Computed values

At the r2SCAN level, AuCaCu (space group Imm2) shows a conventional cell volume of 242.4 Å³, a number of formula units Z of 4 and a volume per atom of 20.20 Å³. At the optB86b-vdW level, bromellite (BeO) shows a unit cell volume of 27.84 Å³, a number of atoms in the cell of 4 and a volume per atom of 6.960 Å³. At the r2SCAN level, BaPd3S4 (space group Pm-3n) shows a unit-cell volume (Z = 2) of 322.9 Å³. At the PBEsol level, Hg3BeSe2Te2 (space group R3m) shows a unit cell volume (hexagonal axes) of 685.9 Å³ and a number of atoms in the cell of 24.